First-principles data

FeCo₅ (P4/mmm)
functional: DFT (PBEsol)
total magnetic moment: 10.48 μB per formula unit

NaTaS₃ (Cmcm)
functional: r2SCAN meta-GGA
total magnetic moment: 0.00 μB per formula unit

Mg₆CrNi₃O₁₂ (R32)
functional: r2SCAN meta-GGA
remark: another spin order may be lower
total magnetic moment: 0.95 μB per formula unit

Rh₁₅Pt₉Sn₄ (C2/m)
functional: r2SCAN meta-GGA
total magnetic moment: 0.00 μB per formula unit

BaPoO₃ (R3c)
functional: HSE06 hybrid DFT
total magnetic moment: 0.00 μB per formula unit

K2UWO6 (I4/mmm)
functional: r2SCAN+U
total magnetic moment: 0.00 μB per formula unit

CoVMoN₄ (P4₁22)
functional: r2SCAN meta-GGA
total magnetic moment: 0.00 μB per formula unit

Ba3Mn2Hg2As2 (I4/mmm)
functional: r2SCAN meta-GGA
total magnetic moment: 0.00 μB per formula unit

baddeleyite (ZrO₂)
functional: r2SCAN meta-GGA
total magnetic moment: 0.00 μB per formula unit

Sc₂MnFeAu₈ (I4/mmm)
functional: DFT-LDA
remark: another spin order may be lower
total magnetic moment: 6.88 μB per formula unit

EuTe (Fm-3m)
functional: WC
total magnetic moment: 6.99 μB per formula unit

CeOs₂ (Fd-3m)
functional: r2SCAN meta-GGA
total magnetic moment: 0.00 μB per formula unit

RuFe2Pt (P4/mmm)
functional: RPBE
remark: not the ground state
total magnetic moment: 7.53 μB per formula unit

BaSi4O9 (C2/m)
functional: r2SCAN meta-GGA
total magnetic moment: 0.00 μB per formula unit

CdCoO2 (P4/mmm)
functional: revTPSS
remark: not the ground state
total magnetic moment: 3.00 μB per formula unit

NaAg₃HfTe₄ (P-43m)
functional: r2SCAN+rVV10
total magnetic moment: 0.00 μB per formula unit

Si₄As₂S₁₁ (C2)
functional: r2SCAN meta-GGA
total magnetic moment: 0.00 μB per formula unit

Li10Ti3Si2O15 (Cmc21)
functional: r2SCAN meta-GGA
total magnetic moment: 0.00 μB per formula unit

CsNaPdP₂ (Cmcm)
functional: r2SCAN+rVV10
total magnetic moment: 0.00 μB per formula unit

CaRhZn₂ (Cmcm)
functional: r2SCAN meta-GGA
total magnetic moment: 0.00 μB per formula unit

AlOF (Fddd)
functional: r2SCAN meta-GGA
total magnetic moment: 0.00 μB per formula unit

CeIn2 (Cmmm)
functional: GAM
total magnetic moment: 0.00 μB per formula unit

MnPt₂AsF₃ (Imma)
functional: r2SCAN+rVV10
remark: the magnetic order is undecided
total magnetic moment: 4.07 μB per formula unit

Ba₂TaIrSe₆ (P-3m1)
functional: DFT (PBEsol)
total magnetic moment: 0.00 μB per formula unit

TiVO₄ (P2₁/c)
functional: DFT-LDA
remark: other calculations of this phase find no net moment
total magnetic moment: 1.00 μB per formula unit

SrVS₃ (Cmc2₁)
functional: r2SCAN meta-GGA
total magnetic moment: 0.80 μB per formula unit

SmCuO2 (R-3m)
functional: HSE06 hybrid DFT
remark: 4f moments left out
total magnetic moment: 0.00 μB per formula unit

ZnMn₃Sc₈O₁₆ (P-4m2)
functional: HSE06 hybrid DFT
total magnetic moment: 0.00 μB per formula unit

orthorhombic YCrO₃
functional: revTPSS
remark: not the ground state
total magnetic moment: 3.0 μB per formula unit

Ni5Pt7 (Pmmm)
functional: r2SCAN meta-GGA
total magnetic moment: 6.35 μB per formula unit

RuOsB₂ (Imm2)
functional: r2SCAN meta-GGA
total magnetic moment: 0.00 μB per formula unit

TiTaO4 (P-4m2)
functional: r2SCAN meta-GGA
remark: another spin order may be lower
total magnetic moment: 0.97 μB per formula unit